{"formula": "Sr5Cr3O12F", "sg": "P21", "xc": "r²SCAN+U", "mean on-site interatomic force constant (IFC) for Sr [N/m]": 108, "mean on-site interatomic force constant (IFC) for Cr [N/m]": 740, "mean on-site interatomic force constant (IFC) for O [N/m]": 221, "mean on-site interatomic force constant (IFC) for F [N/m]": 63}
{"formula": "CuZnCr4Se8 (copper zinc chromium selenide)", "sg": "F-43m", "xc": "r²SCAN", "mean on-site interatomic force constant (IFC) for Cu [N/m]": 77, "mean on-site interatomic force constant (IFC) for Zn [N/m]": 96, "mean on-site interatomic force constant (IFC) for Cr [N/m]": 154, "mean on-site interatomic force constant (IFC) for Se [N/m]": 133}
{"formula": "Ba5SrO6 (barium strontium oxide)", "sg": "C2/m", "xc": "r²SCAN", "mean on-site interatomic force constant (IFC) for Ba [N/m]": 88, "mean on-site interatomic force constant (IFC) for Sr [N/m]": 95, "mean on-site interatomic force constant (IFC) for O [N/m]": 58}
{"formula": "MgBe2P2 (magnesium beryllium phosphide)", "sg": "P-3m1", "xc": "r²SCAN", "mean on-site interatomic force constant (IFC) for Mg [N/m]": 68, "mean on-site interatomic force constant (IFC) for Be [N/m]": 108, "mean on-site interatomic force constant (IFC) for P [N/m]": 173}
{"formula": "Ti2InN (titanium indium nitride)", "sg": "P63/mmc", "xc": "r²SCAN", "mean on-site interatomic force constant (IFC) for Ti [N/m]": 210, "mean on-site interatomic force constant (IFC) for In [N/m]": 116, "mean on-site interatomic force constant (IFC) for N [N/m]": 231}
{"formula": "BaO4", "sg": "P21/c", "xc": "r²SCAN", "mean on-site interatomic force constant (IFC) for Ba [N/m]": 91, "mean on-site interatomic force constant (IFC) for O [N/m]": 251}
{"formula": "K3P11 (potassium phosphide)", "sg": "Pbcn", "xc": "r²SCAN+rVV10", "mean on-site interatomic force constant (IFC) for K [N/m]": 28, "mean on-site interatomic force constant (IFC) for P [N/m]": 180}
{"formula": "RhSbS4", "sg": "C2/m", "xc": "r²SCAN+rVV10", "mean on-site interatomic force constant (IFC) for Rh [N/m]": 304, "mean on-site interatomic force constant (IFC) for Sb [N/m]": 226, "mean on-site interatomic force constant (IFC) for S [N/m]": 149}